r²SCAN predicts that Na₂CrO₄·4H₂O (P2₁/c, no. 14) has an electron effective mass mn* (density of states) of 18 m_0, a NC (300 K) of 2e+21 per cm³, an energy separation between the two lowest conduction bands of 0.00 eV, a hole density-of-states effective mass of 28 m_0, a valence-band effective DOS at 300 K of 3.7e+21 per cm³ and a valence-band separation Ev1 − Ev2 of 0.00 eV.
r²SCAN+U gives K₂V₂O₅ (C2/m, no. 12) an electron effective mass mn* (density of states) of 8.0 m_0, a NC (300 K) of 5.6e+20 per cm³, a separation between the lowest conduction band and the next one of the same spin of 0.05 eV, an effective hole mass of 8.6 m_0, a hole density-of-states effective mass of 11 m_0 and a valence-band effective DOS at 300 K of 8.8e+20 per cm³.
r²SCAN+U+rVV10 gives Cs2WCl2F4 (C2/m) an electron effective mass mn* (density of states) of 16 m_0, a NC (300 K) of 1.5e+21 per cm³, a separation between the lowest conduction band and the next one of the same spin of 0.95 eV, an effective hole mass of 18 m_0, a hole density-of-states effective mass of 13 m_0 and a valence-band effective DOS at 300 K of 1.1e+21 per cm³.
r²SCAN+rVV10 predicts that LaGdCl3 (C2/m) has an electron effective mass mn* (density of states) of 3.6 m_0, a NC (300 K) of 1.7e+20 per cm³, a separation between the lowest conduction band and the next one of the same spin of 0.01 eV, an effective hole mass of 4.6 m_0, a hole density-of-states effective mass of 5.9 m_0 and a valence-band effective DOS at 300 K of 3.6e+20 per cm³.
r²SCAN+U predicts that MgCoCr₄O₈ (F4̄3m, no. 216) has an electron effective mass mn* (density of states) of 2.5 m_0, a NC (300 K) of 1e+20 per cm³, a separation between the lowest conduction band and the next one of the same spin of 0.12 eV, an effective hole mass of 8.4 m_0, a hole density-of-states effective mass of 6.5 m_0 and a valence-band effective DOS at 300 K of 4.2e+20 per cm³.
r²SCAN predicts that half-Heusler TbNiSb has an electron effective mass mn* (density of states) of 2.8 m_0, a NC (300 K) of 1.2e+20 per cm³, an energy separation between the two lowest conduction bands of 2.35 eV, an effective hole mass of 0.33 m_0, a hole density-of-states effective mass of 1.0 m_0 and a valence-band effective DOS at 300 K of 2.6e+19 per cm³.
r²SCAN+rVV10 gives Fr₂In₂As₂O (C2/m, no. 12) an electron effective mass mn* (density of states) of 0.16 m_0, a NC (300 K) of 1.6e+18 per cm³, an energy separation between the two lowest conduction bands of 0.75 eV, an effective hole mass of 1.9 m_0, a hole density-of-states effective mass of 4.5 m_0 and a valence-band effective DOS at 300 K of 2.4e+20 per cm³.
r²SCAN gives Ca3Ga2As4 (Pnnm) an electron effective mass mn* (density of states) of 0.15 m_0, a NC (300 K) of 1.4e+18 per cm³, an energy separation between the two lowest conduction bands of 0.05 eV, an effective hole mass of 0.36 m_0, a hole density-of-states effective mass of 0.43 m_0 and a valence-band effective DOS at 300 K of 7.1e+18 per cm³.